Computed values

## Co3 Ga1 in Pmmn
DFT (r2SCAN) results
electronic DOS at the Fermi energy: 0.69 per eV per atom

## Au in Fm-3m
DFT (r2SCAN) results
electronic DOS at the Fermi energy: 0.27 per eV per atom

## Au1 Rh3 Zn4 in Pmmm
DFT (r2SCAN) results
electronic DOS at the Fermi energy: 0.29 per eV per atom

## ordered Mg₀.₅Zn₀.₅Al₃ in Amm2
DFT (r2SCAN) results
electronic DOS at the Fermi energy: 0.36 per eV per atom

## Ag2 Ba2 Sr3 in C2/m
DFT (r2SCAN) results
electronic DOS at the Fermi energy: 0.76 per eV per atom

## Ga1 Pd6 Se2 in I4mm
DFT (r2SCAN) results
electronic DOS at the Fermi energy: 0.44 per eV per atom

## Mo2 Si1 in I4/mcm
DFT (r2SCAN) results
electronic DOS at the Fermi energy: 0.72 per eV per atom

## Ca1 Co1 La3 in Pm-3m
DFT (r2SCAN) results
electronic DOS at the Fermi energy: 1.22 per eV per atom

## Ge2 Rh5 Th2 in P4/mmm
DFT (r2SCAN) results
electronic DOS at the Fermi energy: 0.32 per eV per atom

## Fe2 Nb1 Pd6 in C2/m
DFT (r2SCAN) results
electronic DOS at the Fermi energy: 0.64 per eV per atom

## Cu3 Ni1 Y4 in Pm
DFT (r2SCAN) results
electronic DOS at the Fermi energy: 0.58 per eV per atom

## Al3 C4 U2 in P6₃/mmc
DFT (r2SCAN) results
electronic DOS at the Fermi energy: 0.74 per eV per atom